Computed values

crystal; space group; theory; reflectivity (450 nm) [%]; reflectivity (550 nm) [%]; reflectivity (633 nm) [%]; reflectivity (650 nm) [%]
Hf2AlSi; #38; r²SCAN; 45; 47; 47; 48
Sc4GeSe3; #139; r²SCAN; 34; 35; 33; 33
RbPdH2; #63; r²SCAN; 18; 20; 22; 22
ZrTiInAl; #99; r²SCAN; 47; 46; 49; 50
SrIrGa2; #63; r²SCAN; 44; 57; 59; 58
LaScCu2; P4/mmm; r²SCAN; 51; 49; 51; 51
Ba3Mg9Zn2; #71; r²SCAN; 63; 63; 67; 68
Zr2NiGeSi; #12; r²SCAN; 46; 47; 51; 51
TaNbCrRu; #216; r²SCAN; 60; 64; 68; 69
Mg3ZrCu8; #156; r²SCAN; 62; 68; 70; 70
ZrRu3Ga2; #164; r²SCAN; 49; 46; 47; 47
Mg5In2Al; #139; r²SCAN; 86; 87; 86; 86
Mg2MoRh3; P4/mmm; r²SCAN; 56; 60; 65; 65
Co2VIn; #123; r²SCAN; 61; 55; 54; 55
TiSb2; #62; r²SCAN; 57; 57; 56; 56
Nb2FeAu; #123; r²SCAN; 54; 59; 60; 61
Ti3CrMn4; #123; r²SCAN; 46; 44; 47; 49
La3Ir4Si4; #71; r²SCAN; 44; 45; 48; 48
NiRh5Zn4; #123; r²SCAN; 56; 56; 56; 57
Sr2YPd3Sb4; #115; r2SCAN+rVV10; 41; 35; 34; 34
Ca2Rh3IrGe4; #115; r²SCAN; 40; 46; 48; 49
Th2Zn2In; #65; r²SCAN; 67; 68; 68; 68
ScPdAs; #186; r²SCAN; 49; 46; 46; 45
Ir2PdSn4; #166; r²SCAN; 51; 49; 52; 53